DFT results

Crystal & Space group & Case & Functional & Remark & Result \\
\hline
Mg2GeO4 & Fd-3m & - & DFT-r2SCAN & - & strongest IR peak position 404 cm-1; absolute infrared intensity of the most intense band 2412 km/mol; total IR intensity 4270 km/mol; maximum polar LO phonon wavenumber 807 cm-1 \\
Mn-Cu-Ga compound Mn2CuGa4 & I4/mmm & - & DFT-r2SCAN & - & elastic shear modulus 28.5 GPa; E-modulus 77.5 GPa; Poisson coefficient 0.36; ρ 7.15 g/cm^3; modulus of hydrostatic compression 92.7 GPa; universal anisotropy index (5G_V/GR + KV/KR − 6) 20 \\
catamarcaite (Cu6GeWS8) & - & (10-10) facet, terminated by half a plane of Cu4S4 over CuWS2 & DFT-r2SCAN & - & Δz of surface S (positive away from the slab center) 0.06 angstrom; Δz of surface Cu (positive away from the slab center) -0.42 angstrom \\
K4ZnSeS2 & P-1 & - & DFT-HSE06 & - & ΔEf -1.14 eV/atom \\
SrMg2ZnF8 (strontium magnesium zinc fluoride) & Cmmm & - & DFT-r2SCAN & - & me* along c 0.54 m0; me*[100] 0.55 m0; electron effective mass along b 0.57 m0 \\
Nb-V-W compound NbVW4 & P4/mmm & - & DFT-r2SCAN & - & Nb 4d partial density of states at the Fermi level per eV per Nb atom 0.30; V 3d partial density of states at the Fermi level per eV per V atom 0.42; W 5d partial density of states at the Fermi level per eV per W atom 0.24 \\
LiMgCrF6 (lithium magnesium chromium fluoride) & P-31c & - & r2SCAN+U & - & electron density-of-states effective mass 18 m0; effective density of states at the conduction band edge at 300 K 1.9e+21 cm^-3; energy separation to the next conduction band of the same spin 0.00 eV; energy of the opposite-spin conduction band minimum above the CBM 0.79 eV; hole effective mass mp* 22 m0; hole density-of-states effective mass 23 m0 \\
AsOF & P21/c & - & r2SCAN+rVV10 & - & average As Bader charge 1.93 e; average O Bader charge -1.21 e; average F Bader charge -0.72 e \\
Cd2Zn2S3Se & Cmm2 & - & BEEF-vdW & - & lowest optical-branch frequency at the BZ center (negative for an imaginary mode) 48.95 cm-1 \\
ZrTa3B4 & Pmm2 & - & PET-OMat-S (machine-learned potential) & - & ΔEf -0.77 eV/atom \\
melt-quenched amorphous Hf0.62Si0.38O1.69N0.21 & - & - & r2SCAN+rVV10 & a learned potential made the glass & mass density 6.79 g/cm^3 \\
Sr-Cu-Ag compound SrCu4Ag & Cmmm & (131) facet & DFT-r2SCAN & - & specific surface energy 1.05 J m⁻² \\